First-principles data

Within r2SCAN+rVV10, SmErNCl3 in C2/m is found to have an average electron effective mass of 1.60 mₑ.
monoclinic TlBr2F in C2/m was studied in r2SCAN+rVV10, where its average electron effective mass equals 0.54 mₑ.